Computed values

compound	symmetry	method	remark	result
SrFe2As2	I4/mmm, no. 139	LAK	in its own antiferromagnetic order	magnetic moment 0.00 μB per formula unit
Rb3U3Se2S4	C2/m, no. 12	GGA-PBE	-	magnetic moment 9.0 μB per formula unit
Li6Au7Al16	Fm-3m, no. 225	GGA-PBEsol	-	net magnetic moment 0.00 μB per formula unit
Ir2Si	Fm-3m, no. 225	GGA-PBE	-	total magnetic moment per formula unit 0.00 μB
IrO2F2	I41md	r2SCAN meta-GGA	-	magnetic moment per formula unit 0.00 μB
K2AuAl3Te6	C2/c, no. 15	r2SCANh	-	magnetic moment 0.00 μB/formula unit
Gd3Ni2	C2/m	r2SCAN meta-GGA	-	total magnetic moment 23.06 μB/formula unit
Ru2CoNi	Pmmm, no. 47	r2SCAN+rVV10	doubtful; another spin order may be lower	total spin moment 1.74 μB per formula unit
Fe12Pd3Pt	Im-3m, no. 229	GGA-PBEsol	another spin order may be lower	total magnetic moment 33.12 μB per formula unit
Ag16Cd7RuSi8O32	P1, no. 1	r2SCAN meta-GGA	the magnetic order is undecided	net magnetic moment 2.00 μB per formula unit
Ce2Co5B2	R-3m	GGA-PBE	-	magnetic moment 0.00 μB/formula unit
WSeS	P-3m1	r2SCAN+rVV10	-	total spin moment 0.00 μB/formula unit
Pt2ZrS6	P-31m, no. 162	r2SCAN+rVV10	-	net moment 0.00 μB/formula unit
Rb2MgAlGe2	P-4m2, no. 115	r2SCAN meta-GGA	-	magnetic moment 0.00 μB/formula unit
PbHgAu4S4	C2, no. 5	optB86b-vdW	-	net moment 0.00 μB/formula unit
RbAgHfTe3	P21/m	r2SCAN+rVV10	-	net moment 0.00 μB/formula unit
TbH2Cl	R-3m, no. 166	HSE06+D3	4f moments left out	total magnetic moment per formula unit 0.00 Bohr magnetons
La2MnIrN4	P21/m	r2SCAN meta-GGA	-	total spin moment per formula unit 0.00 μB
ZrVS4	P-3m1, no. 164	HISS	another spin order may be lower	magnetic moment per formula unit 1.00 μB
SrIr2P2	P3_221, no. 154	GGA-PBE	-	total spin moment 0.00 μB per formula unit
KBi5Nb4O18	Cm, no. 8	HSE06 hybrid DFT	-	magnetic moment 0.00 μB per formula unit
NaReF6	Fm-3m	SCAN+rVV10	other calculations of this phase find no net moment	magnetic moment per formula unit 2.0 μB
La3SnO	Imm2	r2SCAN+rVV10	-	magnetic moment per formula unit 0.16 μB
CuPt3AuS4	P2_1, no. 4	GGA-PBEsol	-	net moment per formula unit 0.00 μB